Q: What does DFT-PBEsol give for In3AlP2Bi2 [R3m, no. 160]?
A: The conventional cell volume (hexagonal axes) is 713.9 Å³, the number of formula units Z is 3 and the volume per atom is 29.75 Å³.

Q: What does r2SCAN+rVV10 give for Ba3Ga2As4 [C2/c, no. 15]?
A: The conventional cell volume (36 atoms) is 1071 Å³.

Task: estimate the rigid-ion Morse (force field) result for ferric oxide [R-3c, no. 167].
Answer: conventional cell volume (hexagonal axes, 30 atoms) 285.1 Å³

Q: What does rigid-ion Morse (force field) give for barium titanate [R-3, no. 148]?
A: The conventional cell volume (hexagonal axes) is 447.2 Å³, the number of formula units Z is 6 and the volume per atom is 14.91 Å³.